Within r2SCAN+U, BaCo2(PO4)2·H2O (C2) is found to have a ⟨μ_spin(Co)⟩ including induced moments of 3 μ_B. CdZnMnTe3 (Imm2) was studied in r²SCAN, where its ⟨μ_spin(Mn)⟩ including induced moments equals 4.88 μ_B. Within r²SCAN, IrK₂F₆ (P3̄m1, no. 164) is found to have a ⟨μ_spin(Ir)⟩ including induced moments of 1 μ_B. Within r²SCAN, CoGe (Pnma, no. 62) (remark: The state that began with all its spins parallel has moments of quite other sizes, and lies 55 meV per spin above this order in r2SCAN, which is far less than in the model. So its spins don't follow the model, and none of these values can be relied on) is found to have a ⟨μ_spin(Co)⟩ including induced moments of 0.78 μ_B. MnHg₂Cs₃Cl₉ (R3̄m, no. 166) was studied in r2SCAN+U+rVV10, where its ⟨μ_spin(Mn)⟩ including induced moments equals 5 μ_B. Within r²SCAN, ReY₃O₇ (C222₁, no. 20) is found to have a ⟨μ_spin(Re)⟩ including induced moments of 1.86 μ_B. CrAuS₄ (P2/m, no. 10) was studied in r²SCAN, where its ⟨μ_spin(Cr)⟩ including induced moments equals 3 μ_B. Within r2SCAN+U, MnBa₂O₄ (Pna2₁, no. 33) is found to have a ⟨μ_spin(Mn)⟩ including induced moments of 3 μ_B.